Computed values

pyrope (Mg₃Al₂Si₃O₁₂), beryllium atom occupying an aluminum lattice site (Be_Al)
functional: r²SCAN with HSE06 band edges
remark: further charges may be stable
ZPL energy for electron capture by the 0 charge state: 5.37 eV
relaxation energy for electron capture in charge state 0: 1.67 eV
average vibrational quantum for electron capture by a centre of charge 0: 74 meV
S (Huang–Rhys, lower bound) for e⁻ capture at q = 0: 22.5
classical nonradiative multiphonon (NMP) barrier for electron capture in charge state 0: 2.04 eV
peak photon energy emitted if electron capture by the 0 charge state is radiative: 3.70 eV